Q: What does PET-MAD-S 1.6 (machine-learned potential) give for TiTaRhAl in P4mm?
A: The unit cell volume (Z = 1) is 62.21 Å³.

Q: What does PBEsol give for CsCl-type TiZn?
A: The unit cell volume (2 atoms) is 29.75 Å³.

Task: estimate the r2SCAN result for SrZn2AlSi in C2.
Answer: unit cell volume (Z = 2) 195.3 Å³

Q: What does PBEsol give for GaAl2PAs2 in P3m1?
A: The volume of the conventional unit cell is 132.0 Å³, the number of atoms in the cell is 6 and the volume per atom is 22.00 Å³.

Q: What does optPBE-vdW give for Cs2PbO3 in Cmc21?
A: The unit cell volume (Z = 4) is 564.2 Å³ and the volume per atom is 23.51 Å³.

Q: What does r2SCAN give for V5Fe6Ni in Immm?
A: The volume of the unit cell (24 atoms) is 298.3 Å³.

Q: What does r2SCAN give for RbCrUO6(NO3) in P2_1/c?
A: The unit-cell volume (Z = 4) is 889.7 Å³.

Task: estimate the r2SCAN result for Mg2Ni3GaO8 in C2/m.
Answer: volume of the conventional unit cell 280.6 Å³ and number of formula units Z 2

Q: What does PBE give for Au4PbSiSb4 in Amm2?
A: The cell volume V (20 atoms) is 536.9 Å³.

Q: What does PET-OMAD-S+D3(BJ) (machine-learned potential) give for Zn2TeSe in P-4m2?
A: The volume of the conventional unit cell is 97.08 Å³ and the number of formula units Z is 1.

Task: estimate the rev-vdW-DF2 result for Sn5SSe2Te2 in I4mm.
Answer: cell volume 581.4 Å³ and number of atoms in the cell 20

Task: estimate the SevenNet-l3i5 (machine-learned potential) result for NbSi4C3Ge2 in P3m1.
Answer: unit cell volume 140.8 Å³, number of atoms in the cell 10 and volume per atom 14.08 Å³

Q: What does r2SCAN+D4 give for Ga5NP3As in Imm2?
A: The unit cell volume is 368.3 Å³, the number of formula units Z is 2 and the volume per atom is 18.41 Å³.

Q: What does PBEsol give for Ir12CoNi2 in I4/m?
A: The unit-cell volume is 402.6 Å³ and the number of atoms in the cell is 30.

Q: What does r2SCAN give for K2Al2SeS3 in Cm?
A: The unit cell volume is 341.4 Å³, the number of formula units Z is 2 and the volume per atom is 21.34 Å³.

Q: What does BLYP give for beta-K2SO4-type Tl2SeO4 (remark: it relaxed far from the starting structure)?
A: The unit-cell volume (28 atoms) is 647.4 Å³ and the volume per atom is 23.12 Å³.

Task: estimate the r2SCAN result for Ti3MoSi2 in P4/mmm.
Answer: cell volume V (Z = 1) 90.10 Å³

Task: estimate the SevenNet-l3i5 (machine-learned potential) result for Ca2Au2PSb in P3m1.
Answer: cell volume 142.2 Å³, number of formula units Z 1 and volume per atom 23.70 Å³

Task: estimate the r2SCAN result for NaReSiO6 in P2_1/c.
Answer: unit-cell volume 1054 Å³ and number of formula units Z 8

Q: What does OFR2 give for Sr3Hg2Mg2P4 in P-3m1?
A: The unit cell volume (Z = 1) is 266.2 Å³.

Task: estimate the r2SCAN result for wurtzite-derived BeCN2.
Answer: cell volume (Z = 4) 98.24 Å³

Q: What does r2SCAN+SOC give for Nb2WTiC4 in Cm?
A: The volume of the conventional unit cell (Z = 2) is 177.4 Å³ and the volume per atom is 11.09 Å³.

Q: What does r2SCAN+rVV10 give for Ni8Te in I4/mmm?
A: The volume of the conventional unit cell (Z = 2) is 204.5 Å³.

Task: estimate the PET-MAD-S 1.6+D3(BJ) (machine-learned potential) result for Li2InBiS4 in C2/m.
Answer: unit cell volume (Z = 2) 313.8 Å³

Task: estimate the r2SCAN result for Li2GeF6 in P321.
Answer: cell volume 277.0 Å³ and number of atoms in the cell 27

Task: estimate the LDA result for TiMo in Cmmm.
Answer: unit cell volume (Z = 2) 60.47 Å³

Q: What does PBEsol give for Hf3AlC in Pm-3m?
A: The volume of the conventional unit cell (5 atoms) is 86.99 Å³ and the volume per atom is 17.40 Å³.

Task: estimate the MACE-MPA-0+D3(BJ) (machine-learned potential) result for Lu2S2Se in Immm.
Answer: volume of the unit cell (10 atoms) 243.1 Å³

Task: estimate the PBEsol result for Cu2ZnSnSeS3 in Cm.
Answer: unit cell volume 322.7 Å³, number of atoms in the cell 16 and volume per atom 20.17 Å³

Q: What does r2SCAN give for K2SnAs2 in Ibam?
A: The cell volume is 679.3 Å³ and the number of atoms in the cell is 20.

Q: What does r2SCAN give for GdPaAs2 in P4/mmm?
A: The unit cell volume (4 atoms) is 99.92 Å³ and the volume per atom is 24.98 Å³.

Q: What does r2SCAN+rVV10 give for Ir(SH)S in R3m?
A: The unit cell volume (hexagonal axes, Z = 3) is 196.0 Å³.